| Formula | Space group | Theory | Energy of formation [eV/atom] |
|---|---|---|---|
| trigonal InBi4Se7 | P-3m1 | r2SCAN+rVV10 | -0.44 |